First-principles data

## Na₅CrBr₈ (space group Cmmm, orthorhombic)
r2SCAN+SOC results
Cr orbital moment for magnetization along the b axis: 0.016 Bohr magnetons
orbital moment per Cr atom (M ∥ c): 0.012 Bohr magnetons

## WMnFe₄ (space group F-43m, cubic)
r2SCAN+SOC results
μ_orb of W (spins ∥ a): -0.006 Bohr magnetons
μ_orb of Mn (spins ∥ a): 0.004 Bohr magnetons
μ_orb of Fe (spins ∥ a): 0.050 Bohr magnetons

## MgTaCo2 (space group P4/mmm)
r2SCAN+SOC results
orbital moment per Mg atom (M ∥ c): 0.001 Bohr magnetons
orbital moment per Co atom (M ∥ c): 0.054 Bohr magnetons
μ_orb of Mg (spins ∥ a): -0.003 Bohr magnetons
μ_orb of Co (spins ∥ a): 0.057 Bohr magnetons

## HfZr₂Fe₃ (space group P4/mmm, tetragonal)
r2SCAN+SOC results
μ_orb of Zr (spins ∥ a): -0.001 Bohr magnetons

## NiMn2Te6 (space group P-31m)
r2SCAN+SOC results
orbital moment per Mn atom (M ∥ c): 0.054 Bohr magnetons

## VPt₂ (space group Cmcm, orthorhombic)
r2SCAN+SOC results
V orbital moment for magnetization along the b axis: 0.043 Bohr magnetons
Pt orbital moment for magnetization along the b axis: 0.001 Bohr magnetons
μ_orb of V (spins ∥ a): 0.057 Bohr magnetons
μ_orb of Pt (spins ∥ a): -0.010 Bohr magnetons

## La₂MgVN (space group P4/mmm, tetragonal)
r2SCAN+SOC results
orbital moment per V atom (M ∥ c): -0.044 Bohr magnetons
μ_orb of V (spins ∥ a): -0.028 Bohr magnetons

## Sc2Co2Al (space group Cmmm)
r2SCAN+SOC results
orbital moment per Co atom (M ∥ c): 0.050 Bohr magnetons
Sc orbital moment for magnetization along the b axis: -0.004 Bohr magnetons
Co orbital moment for magnetization along the b axis: 0.056 Bohr magnetons

## Ca2CoIrN2 (space group Pmmm)
r2SCAN+SOC results
Co orbital moment for magnetization along the b axis: 0.070 Bohr magnetons
orbital moment per Co atom (M ∥ c): 0.061 Bohr magnetons

## Ti2Se3 (space group R-3c)
r2SCAN+SOC results
orbital moment per Ti atom (M ∥ c): -0.021 Bohr magnetons
orbital moment per Se atom (M ∥ c): 0.003 Bohr magnetons
μ_orb of Se (spins ∥ a): 0.003 Bohr magnetons

## YTi₄Co₅ (space group P4/mmm, tetragonal)
r2SCAN+SOC results
μ_orb of Y (spins ∥ a): -0.003 Bohr magnetons

## NbNi₄Rh (space group F-43m, cubic)
r2SCAN+SOC results
μ_orb of Nb (spins ∥ a): -0.003 Bohr magnetons
μ_orb of Ni (spins ∥ a): 0.019 Bohr magnetons
μ_orb of Rh (spins ∥ a): 0.046 Bohr magnetons